r²SCAN+rVV10 predicts that Ag3TaF8 in C222 has a cell volume V of 397.2 Å³, a number of atoms in the cell of 24 and a volume per atom of 16.55 Å³. DFT-r2SCAN gives PtNiTi2 in No. 225 a cell volume V of 234.2 Å³ and a number of formula units Z of 4. vdW-DF3-opt1 predicts that RhPt2Sn2 in P-3m1 has a cell volume V of 95.15 Å³ and a number of formula units Z of 1. r²SCAN+U gives MnRb3O4 in No. 11 a cell volume V of 329.1 Å³ and a number of atoms in the cell of 16. DFT-r2SCAN predicts that Sn2CuZr in No. 129 has a cell volume V (Z = 2) of 160.7 Å³. DFT-PBEsol predicts that CoTiZrSi2 in No. 119 has a cell volume V (Z = 2) of 149.6 Å³ and a volume per atom of 14.96 Å³. DFT-PBE gives NiPtHf2Ge2 in No. 115 a cell volume V (6 atoms) of 110.1 Å³ and a volume per atom of 18.34 Å³. r²SCAN+rVV10 gives HfPb2S4 in No. 64 a cell volume V of 696.4 Å³ and a number of atoms in the cell of 28. DFT (LDA) gives Cd5S4Se in No. 71 a cell volume V of 399.5 Å³ and a number of formula units Z of 2. SevenNet-0 (machine-learned potential) gives Ag8SeF6 in No. 148 a cell volume V (hexagonal axes, Z = 3) of 717.0 Å³. DFT-r2SCAN predicts that tungsten phosphide in No. 186 has a cell volume V of 65.50 Å³ and a number of formula units Z of 2. DFT-r2SCAN gives L12 Pt3Pb in Pm-3m a cell volume V of 68.80 Å³, a number of atoms in the cell of 4 and a volume per atom of 17.20 Å³. DFT-r2SCAN predicts that Pd2TiSc in No. 225 has a cell volume V of 268.6 Å³ and a number of formula units Z of 4. r²SCAN+rVV10 gives Pb4Ba5Ra3 in No. 6 a cell volume V of 547.6 Å³ and a number of atoms in the cell of 12. DFT-r2SCAN gives Be2Ni4Si in No. 139 a cell volume V of 133.7 Å³, a number of atoms in the cell of 14 and a volume per atom of 9.550 Å³. r²SCAN+rVV10 gives ZrPt2SSe5 in P3m1 a cell volume V of 199.8 Å³ and a number of formula units Z of 1. DFT-PBEsol predicts that Ti2HfO6 in No. 8 has a cell volume V of 209.6 Å³ and a number of atoms in the cell of 18. DFT (LDA) gives In5Sb3Se3 in No. 25 a cell volume V (Z = 1) of 354.2 Å³ and a volume per atom of 32.20 Å³. r²SCAN+rVV10 gives Re2TeSe3 in No. 2 a cell volume V of 270.0 Å³ and a number of formula units Z of 2. DFT-HSE06 predicts that tetragonal Pb2CsBr5 in No. 140 has a cell volume V (Z = 4) of 1169 Å³. optPBE-vdW predicts that C5H4N2Se2 in No. 11 has a cell volume V of 321.2 Å³ and a number of formula units Z of 2. SevenNet-l3i5 (machine-learned potential) predicts that C14 Laves phase Co2Ta has a cell volume V (Z = 4) of 152.2 Å³. vdW-DF2 predicts that Sr(NO3)2 in Pa-3 has a cell volume V of 494.6 Å³ and a number of atoms in the cell of 36. SevenNet-l3i5 (machine-learned potential) predicts that Zr2Hf3Si4N in No. 160 (remark: doubtful: it relaxed to a cell whose proportions differ from the given one's by over 8%) has a cell volume V (hexagonal axes) of 525.4 Å³ and a number of formula units Z of 3.